First-principles data

We ran DFT (r2SCAN) on Cr5RbS8 (C2/m) and found that its B/G is 1.62, its longitudinal sound velocity is 5.54 km s⁻¹, its transverse wave speed c_T is 3.22 km s⁻¹, its v_m is 3.57 km s⁻¹, its θ_D is 399 K and its κ_ph,min is 0.94 W/(m K).
We ran DFT (r2SCAN) on ScAl3 (R-3m) and found that its ε_2^inter(0.5 eV) is 75, its ε_2^inter(0.75 eV) is 37, its ε_2^inter(1 eV) is 37, its ε_2^inter(1.25 eV) is 36, its ε_2^inter(1.5 eV) is 32 and its ε_2^inter(2 eV) is 30.
We ran r2SCAN+rVV10 on Ba3Mg2Bi4 (C2/m) and found that its electron effective mass for density of states calculations is 2.4 m_0, its effective DOS N_c (T = 300 K) is 9.5e+19 cm⁻³, its ΔE to next CB (same spin) is 0.00 eV, its hole effective mass is 0.44 m_0, its density of states effective mass of holes is 0.75 m_0 and its N_V (300 K) is 1.6e+19 cm⁻³.
We ran RPBE on the (123) surface of Pd8AlGe2 (Immm) and found that its *CO adsorption energy ΔE from RPBE is -1.29 eV.
When amorphous CoP (atomic ratio Co:P = 80:20) is calculated with DFT (r2SCAN) (remark: a learned potential made the glass), the constant-volume specific heat (harmonic approximation, 500 K) is 0.449 J/g·K and the constant-volume specific heat (harmonic approximation, 600 K) is 0.455 J/g·K.
We ran DFT (r2SCAN) on Mg4P6N12Se (I-43m) (at 300 K) and found that its isotopically pure lattice thermal conductivity is 32 W/(m K), its constant-volume heat capacity is 1.94 MJ/(m³ K), its heat-capacity-weighted anharmonic linewidth-to-frequency ratio in percent is 0.57 and its third- to second-order force ratio F_3/F_2 in percent at classical thermal displacements is 12.
We ran DFT (r2SCAN) on WTmO4Cl (P-1) and found that its energy separation ΔE to the next valence band is 0.13 eV.
When IrSc3O (Cmcm) is calculated with DFT (r2SCAN), the shear modulus is 55 GPa and the Young's modulus of elasticity is 146 GPa.
When the (101) facet of LiBe4H21B4 (P-4) is calculated with DFT (r2SCAN), the surface energy is 0.06 J m⁻².
We ran r2SCAN+rVV10 with HSE06 band edges on a Mg-on-Sn antisite (Mg_Sn) in Sn2Mg2As3P (C2) (in the growth that favours it most) (remark: further charges may be stable) and found that its defect formation energy E^f for a mid-gap Fermi level is 1.64 eV.
We ran r2SCAN+U on CaFeV(P2O7)2 (P1) and found that its site-resolved magnetic moment (Fe) is 4.02 μ_B and its site-resolved magnetic moment (V) is -1.54 μ_B.
We ran DFT (r2SCAN) on Ga12FeTb4 (Im-3m) and found that its EFG V_zz (Fe) is 0.00 ×10²¹ V/m².
We ran DFT (r2SCAN) on CoW2P3 (C2/m) and found that its elastic stiffness C46 is -28.8 GPa.
When Sn vacancy in chalcopyrite ZnSnP2 (I-42d) (in the growth that favours it most) is calculated with r2SCAN with HSE06 band edges (remark: further charges may be stable), the E_form at the VBM (q = -4) is 8.76 eV.
We ran hybrid DFT (HSE06) on TiHfI6 (C2/m) and found that its largest magnitude of the magnetisation integrated over one Ti-centred atomic sphere is 1.49 μ_B.
We ran r2SCAN with HSE06 band edges on a N vacancy (V_N) in MgCa2Li4Si2N6 (C2/m) (site 8j at 0.18 0.14 0.25) (remark: further charges may be stable) and found that its PL band width W(300 K) for electron capture by the +2 state is 0.64 eV.
We ran DFT-PBEsol on CdMgSi2SbP3 (P1) and found that its formation energy is -0.20 eV per atom.
When Sc4C2O (R-3m) is calculated with DFT (r2SCAN), the real part of the dielectric constant at a wavelength of 633 nm is 7.1 and the imaginary part of the dielectric function at 633 nm is 5.2.
When AgTiB (R3m) is calculated with DFT (r2SCAN), the hyperbolic bandwidth is 0.00 eV and the average interband contribution to Im(ε) in the 800–2500 nm range is 54.
When a neutral Si vacancy (V_Si) in fresnoite (TiBa2Si2O8) (Si-rich) is calculated with DFT (r2SCAN), the ΔM_net is 0.0 μ_B.
When 2H-tungsten telluride (P63/mmc) (+1.6% biaxial strain in the (0001) plane) is calculated with rVV10, the wavenumber of the lowest-lying optical phonon at the Brillouin zone centre (negative if imaginary) is 20.68 cm^-1.
We ran DFT (r2SCAN) on GaGdGe2O7 (P21/c) and found that its per-axis rms displacement of Gd atoms from equilibrium at 298 K is 0.068 Å, its per-axis rms displacement of Ga atoms from equilibrium at 298 K is 0.067 Å, its per-axis rms displacement of Ge atoms from equilibrium at 298 K is 0.064 Å and its per-axis rms displacement of O atoms from equilibrium at 298 K is 0.088 Å.
When Li4IClBr2 (I-4) is calculated with SevenNet-l3i5 (machine-learned potential), the K_0 is 20 GPa.
When Ni3MgAs2 (C2/m) is calculated with DFT (r2SCAN), the ε_2^inter(3 eV) is 12 and the ε_2^inter(5 eV) is 8.3.